First-principles data

1. monoclinic CdCu2GeSe2S2 (space group C2, No. 5), substitutional indium impurity at the cadmium site (In_Cd), in the growth that favours it most: r2SCAN with HSE06 band edges energy of defect formation with the Fermi level at the gap centre 0.35 eV
2. tetragonal ordered Ge0.5Si0.5S2 (space group I-4, No. 82), sulfur-on-germanium antisite defect (S_Ge), in the growth that favours it most: r2SCAN with HSE06 band edges energy of defect formation with the Fermi level at the gap centre 2.46 eV
3. tetragonal SiSe2 (space group I-42d, No. 122), substitutional nickel impurity at the silicon site (Ni_Si), in the growth that favours it most: r2SCAN+rVV10 with HSE06 band edges energy of defect formation with the Fermi level at the gap centre 1.19 eV
4. monoclinic BeLiN (space group P21/c, No. 14), lithium-on-beryllium antisite defect (Li_Be), in the growth that favours it most: r2SCAN with HSE06 band edges energy of defect formation with the Fermi level at the gap centre 0.98 eV
5. monoclinic CuBSeS (space group Cc, No. 9), substitutional nitrogen impurity at the sulfur site (N_S), in the growth that favours it most: r2SCAN with HSE06 band edges energy of defect formation with the Fermi level at the gap centre 2.02 eV
6. monoclinic Ga7BN8 (space group Cm, No. 8), substitutional carbon impurity at the nitrogen site (C_N), site 4b at 0.08 0.28 0.53, in the growth that favours it most: r2SCAN with HSE06 band edges energy of defect formation with the Fermi level at the gap centre 1.54 eV
7. Ba2CaBi2 (space group Cmc21), Te on Bi's site, site 4a at 0 0.18 0.74, in the growth that favours it most: r2SCAN+rVV10 with HSE06 band edges energy of defect formation with the Fermi level at the gap centre 0.61 eV
8. monoclinic Cu2SiSe3 (space group Cc, No. 9), hydrogen interstitial defect (H_i), in the growth that favours it most: r2SCAN with HSE06 band edges energy of defect formation with the Fermi level at the gap centre 1.38 eV
9. cubic ordered ZnSe0.75S0.25 (space group P-43m, No. 215), zinc vacancy (V_Zn), in the growth that favours it most: r2SCAN with HSE06 band edges (remark: further charges may be stable) energy of defect formation with the Fermi level at the gap centre 1.09 eV
10. monoclinic BaB2Se4 (space group Cc, No. 9), substitutional beryllium impurity at the boron site (Be_B), site 4a at 0.08 0.48 0.91, in the growth that favours it most: r2SCAN+rVV10 with HSE06 band edges (remark: further charges may be stable) energy of defect formation with the Fermi level at the gap centre 0.16 eV
11. tetragonal ordered Mg0.25Cd0.25Zn0.5Te (space group I-42m, No. 121), substitutional nitrogen impurity at the tellurium site (N_Te), in the growth that favours it most: r2SCAN+rVV10 with HSE06 band edges energy of defect formation with the Fermi level at the gap centre 1.88 eV